DFT results

Al2 Ca1 Pb1 Si1 in #156
functional: PBE
unit-cell volume: 122.4 Å³
number of atoms in the cell: 5

Mg1 Sb1 Te3 Tl1 in #11
functional: r2SCAN+rVV10
unit-cell volume: 406.1 Å³
number of atoms in the cell: 12

Cs3 F1 O4 in #139
functional: SevenNet-0 (machine-learned potential)
unit-cell volume: 415.2 Å³
number of formula units Z: 2

C2 Ir1 Ta4 in #63
functional: r2SCAN
unit-cell volume (28 atoms): 388.9 Å³

Co1 Ir1 in #12
functional: MACE-MPA-0 (machine-learned potential)
unit-cell volume: 102.3 Å³
number of formula units Z: 4

C6 Cl6 O2 in #14
functional: r2SCAN+D4
unit-cell volume: 511.0 Å³
number of atoms in the cell: 28

Cd1 Fe1 Pt6 in #123
functional: SevenNet-l3i5 (machine-learned potential)
unit-cell volume (Z = 1): 125.1 Å³

AlB2-type ZrB₂
functional: PET-OMat-S (machine-learned potential)
unit-cell volume: 30.89 Å³
number of atoms in the cell: 3

Ag1 Al1 Au1 in #42
functional: EAM (force field)
unit-cell volume (Z = 4): 207.9 Å³

Cu2 Ir1 La8 in #12
functional: r2SCAN
unit-cell volume: 652.7 Å³
number of formula units Z: 2

Br6 Rb1 Th1 Tl1 in #163
functional: r2SCAN+rVV10
unit-cell volume (18 atoms): 729.2 Å³

Ag7 P3 Pb1 S12 in #14
functional: PBEsol
unit-cell volume: 1912 Å³
number of atoms in the cell: 92
volume per atom: 20.78 Å³

Ca1 Pb2 in #194
functional: PBE
unit-cell volume (6 atoms): 197.2 Å³
volume per atom: 32.86 Å³

Bi1 Cu1 Rb2 in #63
functional: PET-OMat-S (machine-learned potential)
unit-cell volume (16 atoms): 624.7 Å³
volume per atom: 39.05 Å³

Bi1 C2 Cs1 O6 in #4
functional: rev-vdW-DF2
unit-cell volume: 319.0 Å³
number of formula units Z: 2

Heusler MgNi₂Sn
functional: WC
unit-cell volume (Z = 4): 229.6 Å³
volume per atom: 14.35 Å³